DFT results

## MgCr3O13P3 (space group P21/m)
r2SCAN+U shifted to the HSE06 gap results
refractive index at 3° from [001] at a wavelength of 589 nm: 1.78
index of refraction at 589 nm approximately perpendicular to the bc-plane: 1.81
refractive index n_b at 589 nm: 1.82

## C6H8Cl2O4Pb2 (space group P21/c)
r2SCAN+rVV10 results
electron effective mass at 4° from the c axis: 0.57 m0
effective electron mass at 4° to the a* axis: 1.6 m0
conduction-band effective mass along b: 13 m0

## InAg2BSe4 (space group I-4)
r2SCAN + SOC results
remark: The undoped crystal's own electrons and holes change the coefficient by 10 μV/K or more up to 10¹⁸ per cm³ at 900 K, and the second set's often at heavier doping and lower temperature too. Those values hang on the gap, and on giving electrons and holes the same relaxation time. r2SCAN usually makes a gap too narrow. HSE06 gives these bands a gap of 1.51 eV
n_i at 600 K: 3.8e+15 per cm³
n_i at 900 K: 1.6e+17 per cm³

## intermetallic Sc4MgRhCu2 (space group R-3m)
r²SCAN results
C11: 135 GPa
C12: 72.9 GPa
C13: 53.5 GPa
C33: 152 GPa
C44: 27.9 GPa
C14: -4.7 GPa

## Ga2AlN3 (space group Imm2), Al on Ga's site, in the growth that favours it most
r2SCAN with HSE06 band edges results
formation energy in the 0 charge state with the Fermi level at the valence band maximum: -0.04 eV

## Rh (001) on top of LaInO3 (100) (orthorhombic perovskite structure)
r2SCAN+rVV10 results
remark: this method failed a lab check: a work of adhesion's change between two substrates
ideal work of separation: 2.09 J m-2
adhesion work (no more than twice the surface energy of the metal): 2.09 J m-2
Young's contact angle: 109 degrees

## barium yttrium sulfide BaY2S4 (space group Pnma)
r2SCAN+rVV10 results
1D u_rms(Ba) at 0 K: 0.038 Å
1D u_rms(Y) at 0 K: 0.040 Å
1D u_rms(S) at 0 K: 0.052 Å

## SrLa7Cu4Sn4O24 (space group Pm)
r²SCAN results
largest sphere-integrated spin magnetic moment: 0.58 μB
average spin splitting in the highest 1 eV of occupied states: 0.008 eV
splitting between spin-up and spin-down bands averaged over the bottom 1 eV of empty states: 0.008 eV
maximal spin polarization P of the charge current: 6 %
E(best non-AM order) − E(best AM order): 0.6 meV per magnetic atom